monoclinic BiGeIn (Cm) / PBEsol / volume of the conventional unit cell: 150.0 Å³ / number of formula units Z: 2
orthorhombic Al$_3$As$_3$In$_2$P$_2$ (Imm2) / r2SCAN / volume of the conventional unit cell: 479.1 Å³ / number of formula units Z: 2
VMo2Si3C6 (P3m1) / SCAN+rVV10 (remark: doubtful: the cell isn't fully relaxed) / volume of the conventional unit cell (12 atoms): 134.3 Å³
orthorhombic CsCu$_2$I$_3$ (Cmcm) / r2SCAN0 / volume of the conventional unit cell (Z = 4): 865.7 Å³
monoclinic Ag$_5$In$_2$La (Cm) / r2SCAN / volume of the conventional unit cell (112 atoms): 2386 Å³
tetragonal Al$_2$LaO$_6$Y (I-42m) / PBEsol / volume of the conventional unit cell (20 atoms): 209.0 Å³
hexagonal H$_2$RuTh (P-6m2) / r2SCAN / volume of the conventional unit cell: 54.72 Å³ / number of atoms in the cell: 4
rhombohedral NiPd (R-3m) / EAM (force field) / volume of the conventional unit cell (hexagonal axes, 6 atoms): 79.22 Å³
tetragonal CuInMgS$_4$Zn (I-4) / LDA / volume of the conventional unit cell (16 atoms): 326.4 Å³ / volume per atom: 20.40 Å³
PtTaN2 (P63/mmc) / r2SCAN / volume of the conventional unit cell (8 atoms): 101.8 Å³
trigonal BaP$_2$Zn$_2$ (P-3m1) / PET-OMat-S (machine-learned potential) / volume of the conventional unit cell: 113.5 Å³ / number of atoms in the cell: 5
trigonal Ir$_3$Sc$_2$Zn (P-3m1) / r2SCAN / volume of the conventional unit cell: 92.88 Å³ / number of atoms in the cell: 6